Simulation summary

AgCu₇ (P4/mmm, tetragonal), (100) surface, a half layer of Cu termination above Cu₃Ag by r²SCAN -> direction-averaged surface stress (tensile positive) 1.4 N/m
Zn₂Ba₂O₂TeSe (P3m1, trigonal), (112̄0) surface, Zn2Ba2O2TeSe termination above Zn2Ba2O2TeSe by r²SCAN -> direction-averaged surface stress (tensile positive) -0.2 N/m
Ti₈CN₄ (R3̄m, rhombohedral), (0001) surface, a half layer of C termination above 4 Ti by r²SCAN -> direction-averaged surface stress (tensile positive) 1.0 N/m
Zn3Mn3O8 (C2/m), (20-1) surface, ending in half a plane of Zn over Zn and O by r²SCAN -> direction-averaged surface stress (tensile positive) -0.4 N/m
Ir₂Co₁₃ (P1̄, triclinic), (212) surface, Ir2Co13 termination above Ir2Co13 by r²SCAN -> direction-averaged surface stress (tensile positive) 3.2 N/m
ordered MnNi₂Ga₀.₅Al₀.₅ (P4/mmm, tetragonal), (112) surface, Mn₂Ni₄GaAl termination above Mn₂Ni₄GaAl by r²SCAN -> direction-averaged surface stress (tensile positive) 2.7 N/m
AgBaP₃O₉ (P2₁2₁2₁, orthorhombic), (001) surface, O termination above O and BaO by r²SCAN -> direction-averaged surface stress (tensile positive) 0.5 N/m
chalcostibite copper antimony disulfide, (001) surface, CuS termination above S by r2SCAN+rVV10 -> direction-averaged surface stress (tensile positive) -0.5 N/m
InAgTeSe (Cc, monoclinic), (010) surface, Ag termination above InTeSe by r2SCAN+rVV10 -> direction-averaged surface stress (tensile positive) 0.5 N/m
Mn₃As (Cmcm, orthorhombic), (110) surface, Mn termination above As by r²SCAN -> direction-averaged surface stress (tensile positive) 0.9 N/m
AlHo₂Si₂ (Immm, orthorhombic), (011) surface, HoSi termination above Al by r²SCAN -> direction-averaged surface stress (tensile positive) 2.5 N/m
Pd₂DySi₂ (I4/mmm, tetragonal), (001) surface, a half layer of Dy termination above Si by r²SCAN -> direction-averaged surface stress (tensile positive) 0.7 N/m